[r2SCAN+U] triclinic Ba2Cu4Te4O11Cl4 (space group P-1): NN Te–O separation = 1.88 Å, NN Cu–O separation = 1.96 Å, NN Cu–Cl separation = 2.22 Å, NN Ba–O separation = 2.86 Å
[r2SCAN+U] rhombohedral Zn2MnNpO6 (space group R-3): NN Zn–O separation = 1.95 Å, NN Np–O separation = 2.09 Å, NN Mn–O separation = 2.14 Å
[r²SCAN] Ba2GeS3F2 (space group Pnma): NN Ge–S separation = 2.18 Å, NN Ba–F separation = 2.66 Å
[r2SCAN+rVV10] trigonal Cs3Bi2Br6Cl3 (space group P-3m1): NN Bi–Br separation = 2.73 Å, NN Bi–Cl separation = 2.84 Å, NN Cs–Cl separation = 3.89 Å
[r²SCAN] La4NiPt2 (space group C2/m): NN Ni–Pt separation = 2.69 Å, NN La–Ni separation = 2.91 Å, NN La–Pt separation = 2.92 Å
[r²SCAN] monoclinic NiZn13 (space group C2/m): d_NN(Zn–Zn) = 2.50 Å, NN Ni–Zn separation = 2.54 Å
[r²SCAN] orthorhombic Hf3NiSb7 (space group Pnma): NN Ni–Sb separation = 2.58 Å, NN Hf–Sb separation = 2.94 Å
[r2SCAN+U] hexagonal Ba3Fe2TiO9 (space group P63mc): NN Ti–O separation = 1.88 Å, NN Fe–O separation = 1.89 Å, NN Ba–O separation = 2.76 Å
[r²SCAN] orthorhombic ScHf4Zr3 (space group Pmm2): NN Sc–Zr separation = 2.87 Å, d_NN(Zr–Zr) = 2.89 Å, NN Hf–Zr separation = 2.95 Å, NN Sc–Hf separation = 3.03 Å
[r²SCAN] Ta2V4Si3C3 (space group C2/c): NN V–C separation = 2.03 Å, NN Ta–C separation = 2.17 Å, NN V–Si separation = 2.54 Å
[r2SCAN+U] Rb2PuI2Br4 (space group C2/m): NN Pu–Br separation = 2.76 Å, NN Pu–I separation = 3.01 Å, NN Rb–Br separation = 3.57 Å
[r2SCAN+rVV10] rhombohedral CaHgGa2Cl8 (space group R-3): NN Ga–Cl separation = 2.12 Å, NN Ca–Cl separation = 2.75 Å, NN Hg–Cl separation = 3.66 Å